crystal, symmetry, system, theory, remark, result
YRhSi, P4/nmm, -, HSE06, -, energy of formation -1.20 eV per atom
Fe₈Pt, I4/mmm, "neutral Pt on the Fe site (PtFe) (next to 13 Fe and 1 Pt), cell size N_atoms = 27", PBEsol, -, density of states within about 0.4 eV of the Fermi level 0.908 states/eV per atom; spin polarisation near the Fermi level -5.32 %; net spin moment of the cell 59.04 μB; largest spin moment on one atom 2.534 μB
Cr4ZrSe8, P-3m1, -, mBEEF, -, density of states within about 0.4 eV of the Fermi level 0.270 states/eV per atom; spin polarisation near the Fermi level 50.08 %; largest spin moment on one atom 3.072 μB
La₃Pt₄In₄, Immm, -, r2SCAN, "metallic, and in good metals electrons carry most of the heat", bulk over shear modulus 4.62; longitudinal sound speed 3.45 km/s; transverse sound speed 1.41 km/s; mean sound speed 1.60 km/s; Debye temperature 167 K; minimum lattice thermal conductivity 0.43 W/(m K)
Ca3TiO5, I4/mcm, -, r²SCAN+rVV10, -, computed band gap 3.34 eV
Ag₂Ga₂SeS₃, C2, "vanadium atom occupying a Ga lattice site, in the growth limit that most favours this defect", r²SCAN with HSE06 band edges, -, formation energy with Fermi level at valence band top (charge +2) -0.10 eV; formation energy with Fermi level at valence band top (charge +1) -0.06 eV; formation energy with Fermi level at valence band top (charge 0) 0.62 eV; formation energy with Fermi level at valence band top (charge -1) 2.82 eV
tetragonal PbTiO₃, -, "Pb vacancy defect (VPb), in the growth limit that most favours this defect", r²SCAN with HSE06 band edges, further charges may be stable, formation energy with Fermi level at valence band top (charge +2) 3.01 eV; formation energy with Fermi level at valence band top (charge 0) 3.20 eV; formation energy with Fermi level at valence band top (charge -2) 3.41 eV
Zr₀.₉Ti₀.₁O₁.₂₂N₀.₅₂ on top of GaN, -, -, r²SCAN with hybrid band edges, a learned potential made the glass; this method failed a lab check: barrier for electrons, electron barrier 0.568 eV
C₁₂H₂₄Br₂N₆S₃Zn, R3, -, r²SCAN+rVV10, -, energy of formation -0.18 eV per atom
RhIn₃, P4₂/mnm, -, r2SCAN, -, volume 22.2 Å³ per atom
Cu₂Al₂Se₂TeS, P1, -, LDA, doubtful: it includes the strain energy of another functional's geometry, energy of formation -0.59 eV per atom
AlGaN₂(010) [wurtzite (10-10)]/rhombohedral InSe(0001) stack, -, -, r²SCAN+rVV10, -, work of separation 0.37 J/m²; shortest distance across 2.90 Å; interface dipole 0.35 eV